{"compound": "triclinic Ge2Hf9O32Zr5", "space_group": "#1", "method": "DFT-HSE06", "unit cell volume [Å³]": 528.0, "number of formula units Z": 1}
{"compound": "tetragonal Ga4In4Mg", "space_group": "#139", "method": "DFT-PBEsol", "conventional cell volume [Å³]": 388.5, "number of formula units Z": 2, "volume per atom [Å³]": 21.58}
{"compound": "rhombohedral Ag2Cu4Ni", "space_group": "#160", "method": "MACE-MPA-0 (machine-learned potential)", "unit cell volume (hexagonal axes, Z = 3) [Å³]": 289.2}
{"compound": "orthorhombic Ge2S6Si", "space_group": "#72", "method": "DFT-r2SCAN", "volume of the unit cell [Å³]": 866.9, "number of atoms in the cell": 36, "volume per atom [Å³]": 24.08}
{"compound": "cubic GaSe (gallium selenide)", "space_group": "#225", "method": "PET-OMat-S (machine-learned potential)", "unit cell volume [Å³]": 170.5, "number of atoms in the cell": 8, "volume per atom [Å³]": 21.32}
{"compound": "tetragonal Ga2O3 (gallium(III) oxide)", "space_group": "#87", "method": "DFT-r2SCAN", "unit cell volume [Å³]": 556.8, "number of atoms in the cell": 40, "volume per atom [Å³]": 13.92}
{"compound": "tetragonal Mn4NdSi2", "space_group": "#136", "method": "DFT-r2SCAN", "cell volume (14 atoms) [Å³]": 235.6, "volume per atom [Å³]": 16.83}
{"compound": "cubic Cu7HoLa8O24", "space_group": "#221", "method": "r2SCAN+U", "cell volume [Å³]": 474.0, "number of formula units Z": 1, "volume per atom [Å³]": 11.85}
{"compound": "alpha-germanium monosulfide", "method": "revPBE+D3", "remark": "D3 may have made this false", "unit-cell volume (Z = 4) [Å³]": 172.2, "volume per atom [Å³]": 21.52}
{"compound": "InGa4N3As2", "space_group": "R3m", "method": "DFT-HSE06", "volume of the unit cell (hexagonal axes) [Å³]": 492.7, "number of formula units Z": 3}
{"compound": "monoclinic As3CdGeIn2Sb", "space_group": "#8", "method": "DFT-PBEsol", "unit cell volume [Å³]": 448.6, "number of atoms in the cell": 16}
{"compound": "rhombohedral Bi2S2Se", "space_group": "#166", "method": "r2SCAN+D4", "volume of the conventional unit cell (hexagonal axes, 15 atoms) [Å³]": 411.0, "volume per atom [Å³]": 27.40}
{"compound": "Ba2Ru2O7", "space_group": "Fd-3m", "method": "SevenNet-0 (machine-learned potential)", "volume of the unit cell (Z = 8) [Å³]": 1264}
{"compound": "trigonal Al2O6SnZn", "space_group": "#164", "method": "SevenNet-0+D3(BJ) (machine-learned potential)", "volume of the conventional unit cell (Z = 1) [Å³]": 113.0, "volume per atom [Å³]": 11.30}
{"compound": "monoclinic Ca2O8ScY3", "space_group": "#8", "method": "DFT-r2SCAN", "cell volume V [Å³]": 379.9, "number of atoms in the cell": 28}
{"compound": "cubic Ag5Al4Ni3Ti4", "space_group": "#215", "method": "DFT-r2SCAN", "conventional cell volume [Å³]": 239.1, "number of formula units Z": 1}
{"compound": "tetragonal Cr4Mo5Nb", "space_group": "#123", "method": "PET-OMat-S (machine-learned potential)", "unit cell volume [Å³]": 144.0, "number of formula units Z": 1}
{"compound": "monoclinic C13H20O4", "space_group": "#5", "method": "r2SCAN+rVV10", "cell volume (Z = 4) [Å³]": 1240, "volume per atom [Å³]": 8.380}
{"compound": "orthorhombic MoO8Ta2", "space_group": "#65", "method": "DFT-PBEsol", "unit-cell volume [Å³]": 302.7, "number of atoms in the cell": 22}
{"compound": "MgSiAs2", "space_group": "P3m1", "method": "DFT-PBEsol", "volume of the unit cell (4 atoms) [Å³]": 95.61, "volume per atom [Å³]": 23.90}
{"compound": "triclinic C10H6Br2AgI4N2", "space_group": "#2", "method": "DFT (LDA)", "cell volume V [Å³]": 424.5, "number of formula units Z": 1}
{"compound": "hexagonal C4Re2ScW2", "space_group": "#186", "method": "DFT-r2SCAN", "unit-cell volume [Å³]": 198.9, "number of atoms in the cell": 18}
{"compound": "Mn2GeSe4", "space_group": "I-42m", "method": "DFT (LDA)", "volume of the conventional unit cell (14 atoms) [Å³]": 311.2}
{"compound": "hexagonal BiPSc2", "space_group": "#194", "method": "DFT-r2SCAN", "volume of the unit cell (Z = 2) [Å³]": 181.0, "volume per atom [Å³]": 22.63}
{"compound": "monoclinic O6Pa2V", "space_group": "#15", "method": "DFT-r2SCAN", "cell volume V (36 atoms) [Å³]": 447.1}
{"compound": "rhombohedral In2S2Se", "space_group": "#166", "method": "r2SCAN+D4", "volume of the conventional unit cell (hexagonal axes, 15 atoms) [Å³]": 352.9}
{"compound": "rhombohedral Au4Cd3Zn", "space_group": "#166", "method": "PET-MAD-S 1.6 (machine-learned potential)", "remark": "doubtful: it relaxed to a cell whose proportions differ from the given one's by over 8%", "unit cell volume (hexagonal axes) [Å³]": 445.4, "number of formula units Z": 3}
{"compound": "orthorhombic O4PtRh", "space_group": "#65", "method": "DFT-PBEsol", "cell volume V (Z = 2) [Å³]": 126.5}
{"compound": "monoclinic CeK2S6Sb2", "space_group": "#12", "method": "r2SCAN+rVV10", "volume of the unit cell (22 atoms) [Å³]": 618.4}
{"compound": "rock-salt niobium nitride", "method": "DFT-PBEsol", "unit cell volume [Å³]": 84.01, "number of formula units Z": 4}
{"compound": "orthorhombic F3Mn2NiO9P3", "space_group": "#19", "method": "r2SCAN+rVV10", "unit-cell volume [Å³]": 848.9, "number of atoms in the cell": 72}
{"compound": "monoclinic Cd3HgSnTe6", "space_group": "#9", "method": "DFT-HSE06", "unit cell volume [Å³]": 1563, "number of atoms in the cell": 44}